Computed values

At the r²SCAN+D3(BJ) level, Hf2VS6 (space group R-3) (at 2 GPa) shows a refractive index at 589 nm of 3.438, a refractive index at 193 nm of 2.098 and an optical extinction coefficient at a wavelength of 193 nm of 1.496.

At the r²SCAN shifted to the HSE06 gap level, Na4CrO5 (space group I4) shows an ordinary refractive index at 589 nm of 2.36 and a refractive index n in the crystallographic c direction at λ = 589 nm of 1.94.

At the r²SCAN+U+rVV10 shifted to the HSE06 gap level, W2NCl8 (space group P-1) shows a real part of the refractive index at 589 nm with the electric field 27° off the b axis of 2.41, a refractive index at 589 nm for light polarized at 33° to a of 2.78 and a RI at 589 nm (18° from the c axis) of 3.46.

At the r²SCAN shifted to the HSE06 gap level, K2Mo3As4O20 (space group C2/c) shows a refractive index along the b axis at 589 nm of 1.82, a RI at 589 nm (along a) of 1.84 and a refractive index along c* at a wavelength of 589 nm of 1.97.

At the r²SCAN+rVV10 shifted to the HSE06 gap level, SrAcAgS3 (space group Cmcm) shows a RI at 589 nm (along a) of 2.51, a refractive index along the b axis at 589 nm of 2.46 and a refractive index n in the crystallographic c direction at λ = 589 nm of 2.46.

At the r²SCAN shifted to the HSE06 gap level, BaVTeO6 (space group P-31c) shows an ordinary refractive index at 589 nm of 1.99 and a refractive index n in the crystallographic c direction at λ = 589 nm of 1.87.

According to r²SCAN shifted to the HSE06 gap, La3GaOS5 (space group Pnma) has a RI at 589 nm (along a) of 2.66, a refractive index along the b axis at 589 nm of 2.65 and a refractive index n in the crystallographic c direction at λ = 589 nm of 2.64.

According to r²SCAN+rVV10 shifted to the HSE06 gap, (C4H6O2N2)(C4H4O4) (space group P-1) has a refractive index at 589 nm for light polarized at 59° to a of 1.48, a RI at 589 nm (17° from the c axis) of 1.69 and a real part of the refractive index at 589 nm with the electric field 27° off the b axis of 1.92.